Computed values

| Formula | Space group | Functional | Result |
|---|---|---|---|
| C6H4Ag2N8 | Pna21 | r²SCAN+rVV10 | H 1s orbital occupancy per atom 0.7; VBM-referenced center of mass of the occupied H 1s partial DOS -6.78 eV |
| NbCrSi | P-62m, hexagonal | r2SCAN | shortest Cr–Si bond length 2.41 angstrom; shortest Nb–Si bond length 2.67 angstrom |